{"formula": "C24H30Cd2N2O10", "sg": "P-1, #2", "xc": "r2SCAN+rVV10", "shear modulus G [GPa]": 8.0, "Young modulus [GPa]": 21.2, "Poisson's ratio ν": 0.32, "calculated density [g/cm³]": 2.02, "hydrostatic bulk modulus [GPa]": 18.1, "universal anisotropy index A^U": 1.2}
{"formula": "Ag5Mn", "sg": "Cmmm, #65", "xc": "HSE06", "DOS within ~0.2 eV of E_F [states/eV per atom]": 0.269, "spin polarization P close to the Fermi level [%]": -13.30, "largest on-site spin moment [μ_B]": 4.639}
{"formula": "MnCa5P4", "sg": "Cm, #8", "case": "temp. 300 K", "xc": "r²SCAN", "median mean free path of heat carriers [nm]": 21, "median v_g of heat-carrying phonons [km/s]": 3.1, "median lifetime of heat-carrying phonons [ps]": 5.6}
{"formula": "C15H15NO8", "sg": "P-1, #2", "case": "vacant N site", "xc": "DD-RSH-CAM", "transition level ε(0/-) measured from the VBM [eV]": 4.53, "transition level ε(0/-) measured down from the CBM [eV]": 0.83}
{"formula": "CoLiRb2H6", "sg": "P-3m1, #164", "xc": "r²SCAN", "main component V_zz of the EFG tensor at Rb [×10²¹ V/m²]": 5.12, "rubidium electric field gradient (EFG) asymmetry parameter": 0.00, "abs(C_Q) for Rb [MHz]": 16.5, "maximum rubidium nuclear quadrupole resonance (NQR) frequency [MHz]": 8.26, "main component V_zz of the EFG tensor at Li [×10²¹ V/m²]": -0.34, "lithium electric field gradient (EFG) asymmetry parameter": 0.00}
{"formula": "AgAsSe", "sg": "P2_1, #4", "xc": "r²SCAN", "remark": "has imaginary modes; without LO-TO splitting", "highest phonon wavenumber at q = 0 (without LO–TO splitting) [cm-1]": 268}
{"formula": "InAu2Mg", "sg": "Fm-3m, #225", "xc": "r²SCAN", "bulk modulus B_0 [GPa]": 98}
{"formula": "iron sesquioxide", "sg": "Pna2_1, #33", "xc": "r2SCAN+U", "second-order elastic constant C11 [GPa]": 305, "second-order elastic constant C12 [GPa]": 141, "second-order elastic constant C13 [GPa]": 140, "second-order elastic constant C22 [GPa]": 257, "second-order elastic constant C23 [GPa]": 143, "second-order elastic constant C33 [GPa]": 264}